First-principles data

Task: estimate the DFT (LDA) result for MnAu6CdAg intermetallic (Cm) (remark: doubtful: it includes the strain energy of another functional's geometry).
Answer: mixing energy relative to MnAu6Ag2 and MnAu6Cd2 in the C2/m structure -10.70 meV atom⁻¹